Calculated properties

According to DFT (r2SCAN), NaCaYCdF8 (No. 119) has a quadrupole coupling size (Ca) of 0.108 MHz, a highest NQR line (Ca) of 0.023 MHz, a field gradient Vzz (Y) of -1.18 ×10²¹ V/m², a field gradient's asymmetry (Y) of 0.00, a field gradient Vzz (Cd) of -0.047 ×10²¹ V/m² and a field gradient's asymmetry (Cd) of 0.00.
At the r2SCAN + SOC level, electrons in Cu2AlBSe4 (I-4) shows a Seebeck coefficient at 300 K (doping 1e+18 per cm³) of -279 μV/K, a Seebeck coefficient at 300 K (doping 1e+19 per cm³) of -139 μV/K, a Seebeck coefficient at 300 K (doping 1e+20 per cm³) of -104 μV/K and a Seebeck coefficient at 300 K (doping 1e+21 per cm³) of -57 μV/K.
According to PET-OMAD-S (machine-learned potential), MgZnHg2S4 (No. 121) (remark: without LO-TO splitting) has a top optical phonon of 334 cm-1.
According to r2SCANh, Bi2S6O21 (No. 2) has an energy of formation of -1.36 eV/atom.
At the hybrid DFT (HSE06) level, rock-salt PbS shows a calculated band gap of 0.87 eV. When it is measured, the band gap is 0.41 eV (direct).
According to DFT (r2SCAN), Ca2RuZn3 (R-3m) has a bulk modulus of 77 GPa.
At the DFT (r2SCAN) level, Au substituting for Mg in MgLa4Cu (P4/mmm) (25% Au) shows a density of states within about 0.4 eV of the Fermi level of 1.087 states/eV per atom.
According to r2SCAN+rVV10, MnTaS4 (P2/m) has a net moment of 0.65 μB/atom.
At the DFT (r2SCAN) level, ScB3O6 (No. 5) shows a density of 2.51 g/cm³ and a cohesive energy of 6.84 eV/atom.
According to DFT (r2SCAN), FeCo4Ni7 (No. 2) has a density of 9.09 g/cm³, an energy above competing phases of 31 meV/atom, a cohesive energy of 4.71 eV/atom and a states at Fermi level of 0.79 per eV per atom.
According to G0W0 from r2SCAN (with r2SCAN's spin-orbit coupling added), Mg4ZnSe5 (No. 4) has a calculated least direct gap by G0W0 with spin-orbit coupling of 4.08 eV and a calculated excess of the least direct gap over the band gap by G0W0 with spin-orbit coupling of 0.00 eV.
According to DFT (r2SCAN), Rh6Zn5B (No. 71) has a mean Bader charge (Rh) of -0.39 e, a mean Bader charge (Zn) of 0.46 e and a mean Bader charge (B) of 0.03 e.
According to r2SCAN + SOC, holes in BaSrCaWO6 (P-1) (remark: The holes are so heavy that they may hop rather than move in bands, which the calculation assumes) has a Seebeck coefficient at 600 K (doping 1e+18 per cm³) of 863 μV/K, a Seebeck coefficient at 600 K (doping 1e+19 per cm³) of 664 μV/K, a Seebeck coefficient at 600 K (doping 1e+20 per cm³) of 466 μV/K and a Seebeck coefficient at 600 K (doping 1e+21 per cm³) of 268 μV/K.
At the DFT (r2SCAN) level, La5Ru2In (No. 140) shows a reflectance (450 nm) of 57 %, a reflectance (550 nm) of 60 %, a reflectance (633 nm) of 63 % and a reflectance (650 nm) of 63 %.
According to DFT (LDA), MgAg2TiSe4 (No. 82) has a hole mass (harmonic mean over directions) of 0.873 m_e.
At the r2SCAN+U and HSE06 level, Sr2Mn2SnO8 (No. 12) shows a strongest infrared line of 334 cm-1, a strongest infrared line's intensity of 2615 km/mol, a total infrared intensity of 9925 km/mol and a highest polar longitudinal frequency of 695 cm-1.
At the DFT (r2SCAN) level, YbCuGa3 (No. 12) shows a bulk modulus of 80 GPa.
According to r2SCAN+rVV10, NbPd3Se4 (No. 215) has a reflectance (450 nm) of 32 %, a reflectance (550 nm) of 25 %, a reflectance (633 nm) of 18 % and a reflectance (650 nm) of 17 %.
At the DFT (r2SCAN) level, rhombohedral SmOF shows a rms displacement along one axis at 298 K (Sm) of 0.063 Å, a rms displacement along one axis at 298 K (O) of 0.074 Å and a rms displacement along one axis at 298 K (F) of 0.088 Å.
At the DFT-PBEsol level, BaSrCa4SeTe5 (No. 12) (2/2 superlattice) shows an energy of formation of -1.72 eV/atom.
At the DFT (r2SCAN) level, Rb3BiCd2O6 (No. 12) shows a mean Bader basin volume (Rb) of 22.0 Å³, a mean Bader basin volume (Bi) of 13.3 Å³, a mean Bader basin volume (Cd) of 15.4 Å³ and a mean Bader basin volume (O) of 14.3 Å³.
At the DFT-PBEsol level, LaPtBN (No. 129) shows an energy of formation of -1.19 eV/atom.
According to DFT (r2SCAN), AgGa2Sn2 (P4/mbm) has a unscreened plasma energy of free electrons of 7.29 eV, a least unscreened plasma energy over polarisations of 6.69 eV, a lowest plasmon of 12.57 eV, a plasmonic quality −ε1/ε2 at 633 nm of 1.2, a sunlight absorbed by an opaque piece of 17 % and a daylight through a 10 nm film of 12 %.
At the DFT (r2SCAN) level, BaCa3Au4 (No. 123) shows a colour CIELAB (L*) of 66, a colour CIELAB (a*) of 20, a colour CIELAB (b*) of 3 and a colour CIELAB (C*) of 20.